Computed values

Formula & Space group & measured & Method & Remark & Result \\
\hline
Cs$_{8}$At$_{3}$Cl$_{4}$ & C2/m, No. 12 & - & r2SCAN+rVV10 & - & number of electrons per f.u. not assigned to any atom 0.40 \\
Sr$_{5}$Pt$_{4}$ & C2/m, No. 12 & - & MGGAC & - & density of states within about 0.2 eV of the Fermi energy 0.359 states/eV per atom \\
Ca$_{2}$Zn$_{5}$Ga$_{3}$ & Ibam, No. 72 & - & DFT (r2SCAN) & - & imaginary part of the interband dielectric function at 3 eV 13; imaginary part of the interband dielectric function at 5 eV 5.4 \\
CrReO$_{4}$ & C2/m, No. 12 & - & r2SCAN+U & - & formation enthalpy -2.05 eV/atom \\
BaMg3(CO3)4 & R32 & - & DFT (r2SCAN) & - & absolute value of eQV_zz/h at the magnesium nucleus 2.63 MHz; max. NQR freq. (Mg) 0.771 MHz \\
Cs3TbF6 & Fm-3m & - & DFT (PBEsol) & - & largest local spin magnetic moment μ$_{spin}$ 5.801 Bohr magnetons \\
Al$_{3}$Sc(111) coating on SrF$_{2}$(110) & - & - & r2SCAN+rVV10 with HSE06 band edges & - & electron barrier height 3.09 eV \\
Ge$_{3}$WO$_{6}$ & C2/c, No. 15 & - & r2SCAN+rVV10 & - & volume 15.2 Å^3/atom \\
Pd4SnSe8 & F-43m & - & DFT (r2SCAN) & - & 450 nm reflectance 40 %; 550 nm reflectance 49 %; 633 nm reflectance 41 %; 650 nm reflectance 40 % \\
MnInMoF$_{6}$ & P-31c, No. 163 & - & r2SCAN+U & - & volume 17.7 Å^3/atom \\
Sr6CaMn4O13 & P21 & - & r2SCAN+U & - & distance to the convex hull 24 meV atom⁻¹; density ρ 4.98 g/cm^3 \\
Mn$_{3}$Ni$_{9}$Ga$_{4}$ & P4/mmm, No. 123 & - & DFT (r2SCAN) & not an altermagnet & maximum spin polarization of the current over all directions 0.00 %; maximum altermagnetic spin splitting 0.00 eV; average altermagnetic (AM) splitting of opposite-spin bands 0.000 eV \\
Ca7HfN6 & Ibam & - & DFT (r2SCAN) & - & n-type DOS effective mass 0.42 m_0; N$_{c}$ at 300 K 6.8e+18 cm⁻³; splitting between the lowest and second-lowest conduction bands 1.07 eV; effective hole mass 2.2 m_0; DOS effective mass m*$_{DOS}$ (holes) 2.6 m_0; N$_{V}$ (300 K) 1e+20 cm⁻³ \\
Sc$_{3}$FeB$_{7}$ & Cmcm, No. 63 & - & DFT (r2SCAN) & - & electric field gradient (EFG) V$_{zz}$ at iron nuclei 0.55 ×10²¹ V/m²; asymmetry parameter η of the Fe EFG tensor 0.66 \\
Na$_{3}$VO$_{4}$ & Pmn2$_{1}$, No. 31 & Na3VO4 (cubic): density = 2.722 g/cm³ & DFT (r2SCAN) & - & density ρ 2.60 g/cm^3; energy relative to the most stable decomposition products -82 meV atom⁻¹; E$_{coh}$ per atom 4.75 eV/atom \\
Lu3RuO7 & Amm2 & - & DFT (r2SCAN) & - & elastic shear modulus 85.7 GPa; E-modulus 216 GPa; Poisson's ratio ν 0.26; density ρ 9.10 g/cm^3; bulk modulus 141 GPa; universal anisotropy index A^U 0.44 \\